Calculated properties

DFT-PBEsol predicts that InSc$_2$YN$_4$ [P4mm] has a c$_{13}$ of 118.2 GPa, a c$_{33}$ of 276.4 GPa, a c$_{44}$ of 126.3 GPa, a VRH Poisson's ratio of 0.231, a longitudinal acoustic velocity (polycrystalline average) of 7.624 km/s and a polycrystalline transverse sound velocity of 4.509 km/s. r2SCAN+rVV10 predicts that CuS$_2$ (110) grown on ScPdSb (110) (remark: this method failed a lab check: work of separation) has a work per unit area to separate the interface into two free surfaces of 2.14 J/m². r2SCAN + SOC gives positive charge carriers (holes) in Sc$_2$P$_3$N$_7$ [P$\bar{4}$2$_1$m] a 900 K Seebeck coefficient when doped to 1e+18 carriers per cubic centimeter of 792 uV/K, a 900 K Seebeck coefficient when doped to 1e+19 carriers per cubic centimeter of 594 uV/K, a 900 K Seebeck coefficient when doped to 1e+20 carriers per cubic centimeter of 396 uV/K and a 900 K Seebeck coefficient when doped to 1e+21 carriers per cubic centimeter of 206 uV/K. r2SCAN + SOC predicts that CuFe$_3$ [Cmmm] has a spin contribution to the magnetization of 2.01 T. r2SCAN+D3(BJ) predicts that C$_2$N$_2$S [Pbca] (+3% biaxial strain in the (100) plane, other dimensions held) has a mean distance to the closest neighbouring atom of 1.264 Å, a min. N–1NN distance of 1.157 Å and a longest N bond length in the first coordination shell of 1.157 Å. DFT-r2SCAN gives LiPa8S17 [C2/m] a ⟨V$_{Bader}$⟩(Li) of 3.2 Å^3, a ⟨V$_{Bader}$⟩(Pa) of 19.1 Å^3 and a ⟨V$_{Bader}$⟩(S) of 25.1 Å^3. DFT-r2SCAN gives Ag$_2$MgSc$_8$ [C2/m] a density of states at the Fermi energy of 1.10 per eV per atom. DFT-r2SCAN gives LaCN$_2$F [Cmcm] (remark: without LO-TO splitting) a highest-frequency Γ mode without LO–TO splitting of 2121 1/cm. DFT-HSE06 predicts that chlorine at the oxygen position in Nb$_2$MgO$_6$ [Pbcn] (site 8d at 0.08 0.12 0.59) (remark: further charges may be stable) has a (1+/0) thermodynamic transition level above the valence band edge of 3.82 eV, a (1+/0) thermodynamic transition level below the conduction band edge of 1.49 eV, a (0/1−) thermodynamic transition level above the valence band edge of 4.00 eV and a (0/1−) thermodynamic transition level below the conduction band edge of 1.31 eV. DFT-PBEsol predicts that Mg$_2$SrSi$_2$ [I4/mmm] has an incompressibility of 55 GPa. r2SCAN+rVV10 predicts that Hg$_2$KCs$_3$Cl$_8$ [P$\bar{3}$m1] has an electron effective mass of 0.66 m0. DFT-r2SCAN gives Ti$_3$Se [Cmcm] an energy below which phonons contribute half of the electrical resistivity at 77 K of 16 meV.